DFT results

HfSi3O8 in P2/m, #10 was studied in PBE, where its unit-cell volume equals 110.2 Å³ and its number of formula units Z equals 1.
Within rigid-ion Morse (force field), zinc metasilicate in R32, #155 is found to have a conventional cell volume (hexagonal axes, Z = 6) of 268.6 Å³.
Within r2SCAN, In2ZnGeO6 in P-6m2, #187 is found to have a unit cell volume (Z = 1) of 119.9 Å³ and a volume per atom of 11.99 Å³.
ZnGePAs in P3m1, #156 was studied in PBEsol, where its cell volume equals 84.81 Å³, its number of atoms in the cell equals 4 and its volume per atom equals 21.20 Å³.
Zn3YCa2 in Cmmm, #65 was studied in r2SCAN, where its volume of the conventional unit cell (Z = 4) equals 568.6 Å³.
AlCd2AgS4 in I-42m, #121 was studied in PBEsol, where its unit cell volume (Z = 2) equals 362.2 Å³ and its volume per atom equals 22.64 Å³.
Within r2SCAN+rVV10, germanium(II) sulfide in Pmn21, #31 is found to have a volume of the conventional unit cell of 93.76 Å³ and a number of formula units Z of 2.
Within r2SCAN+rVV10, stibnite antimony(III) sulfide in Pnma, #62 is found to have a unit cell volume of 494.6 Å³ and a number of formula units Z of 4.
Within r2SCAN, AlCuSeS in I212121, #24 is found to have a unit-cell volume of 317.9 Å³ and a number of atoms in the cell of 16.
Al3Ga3As4P2 in P1, #1 was studied in GFN1-xTB (tight binding), where its unit cell volume equals 268.6 Å³, its number of formula units Z equals 1 and its volume per atom equals 22.38 Å³.
Within rVV10, CdPbPF in P4/nmm, #129 is found to have a cell volume of 166.8 Å³ and a number of atoms in the cell of 8.
Cd3ZnSe4 in R3m was studied in HSE06, where its volume of the conventional unit cell (hexagonal axes, 24 atoms) equals 660.0 Å³.
SnSrS2 in Pm, #6 was studied in r2SCAN+rVV10, where its cell volume V equals 100.8 Å³ and its number of atoms in the cell equals 4.
PbInO3 in P-31m, #162 was studied in PBE0-1/3+SOC, where its volume of the unit cell (Z = 2) equals 178.4 Å³.
Within PET-OMAD-S (machine-learned potential), PdRu3Zr2Si3 in Amm2, #38 is found to have a volume of the unit cell (Z = 2) of 267.3 Å³ and a volume per atom of 14.85 Å³.
Sn2LaKO6 in P4/mmm, #123 was studied in PBE, where its cell volume V equals 138.8 Å³ and its number of formula units Z equals 1.